DFT results

formula	symmetry	method	result
Ta3In2S6	R32	PBEsol	conventional cell volume (hexagonal axes) 678.2 Å³; number of atoms in the cell 33
cubic Ba₂O₆PdZr	Fm3̄m	r²SCAN	cell volume 549.5 Å³; number of formula units Z 4; volume per atom 13.74 Å³